First-principles data

formula & space group & method & result \\
\hline
barite (barium sulphate) & - & DFT-PBE & volume of the conventional unit cell (24 atoms) 361.9 Å³ \\
Hg$_3$(BF$_4$)AsTe & P3m1 & r²SCAN+rVV10 & volume of the conventional unit cell (10 atoms) 209.3 Å³; volume per atom 20.93 Å³ \\
Cu2Pt & Cmcm & r²SCAN+SOC & volume of the conventional unit cell (12 atoms) 154.7 Å³; volume per atom 12.89 Å³ \\
copper chromium disulfide (CuCrS$_2$) & R-3m & MACE-MPA-0 (machine-learned potential) & volume of the conventional unit cell (hexagonal axes) 223.7 Å³; number of formula units Z 3 \\
Ir$_2$SbAsSe$_2$ & P2$_1$ & MACE-MPA-0 (machine-learned potential) & volume of the conventional unit cell 231.3 Å³; number of formula units Z 2 \\
Ti4Ir3Pd & Pmma & DFT (r2SCAN) & volume of the conventional unit cell (16 atoms) 240.6 Å³ \\
LiMg$_{14}$SbO$_{16}$ & P4/mmm & DFT-PBEsol & volume of the conventional unit cell (32 atoms) 313.2 Å³ \\
SnBiSbTe$_4$ & R-3m & r²SCAN+rVV10 & volume of the conventional unit cell (hexagonal axes, Z = 6) 1401 Å³ \\